cassiterite (SnO2), point defect K_i by DD-RSH-CAM → (+/0) level's depth below the conduction band minimum 0.03 eV
CeHf3O8 [P-1], interstitial O by r2SCAN with HSE06 band edges → (2+/+) level's depth below the conduction band minimum 3.38 eV, (+/0) level relative to the valence band maximum 0.76 eV, (+/0) level's depth below the conduction band minimum 3.17 eV, (0/2-) level relative to the valence band maximum 2.13 eV, (0/2-) level's depth below the conduction band minimum 1.79 eV
zinc-blende InP, point defect Ag_i by DD-RSH-CAM → (+/0) level's depth below the conduction band minimum 0.00 eV
perovskite SrHfS3 [Pnma], Hf on Sr's site by HSE06 (remark: further charges may be stable) → (2+/+) level's depth below the conduction band minimum 0.02 eV, (+/0) level relative to the valence band maximum 2.32 eV, (+/0) level's depth below the conduction band minimum 0.00 eV
Sr3B6O11F2 [P21, no. 4], point defect O_i by r2SCAN with HSE06 band edges → (2+/+) level's depth below the conduction band minimum 7.16 eV, (+/0) level relative to the valence band maximum 1.27 eV, (+/0) level's depth below the conduction band minimum 5.97 eV, (0/-) level relative to the valence band maximum 2.21 eV, (0/-) level's depth below the conduction band minimum 5.03 eV
RbZnH2Se2O6Cl [P2/c, no. 13], point defect O_i by r2SCAN with HSE06 band edges → (2+/+) level's depth below the conduction band minimum 5.14 eV, (+/0) level relative to the valence band maximum 1.08 eV, (+/0) level's depth below the conduction band minimum 4.82 eV, (-/2-) level relative to the valence band maximum 3.38 eV, (-/2-) level's depth below the conduction band minimum 2.53 eV
BiVO4 [Pbcn], interstitial V by DD-RSH-CAM (remark: further charges may be stable) → (5+/4+) level's depth below the conduction band minimum 3.87 eV, (4+/3+) level relative to the valence band maximum 1.84 eV, (4+/3+) level's depth below the conduction band minimum 2.67 eV
Na4GeO4 [P-1, no. 2], point defect C_O, Wyckoff position 2i (0.35, 0.85, 0.93) by r2SCAN with HSE06 band edges → (4+/3+) level's depth below the conduction band minimum 3.79 eV, (+/0) level relative to the valence band maximum 2.67 eV, (+/0) level's depth below the conduction band minimum 1.99 eV
Al2GaSb3 [Cc, no. 9], point defect Sb_Ga by DD-RSH-CAM (remark: further charges may be stable) → (2+/+) level's depth below the conduction band minimum 1.04 eV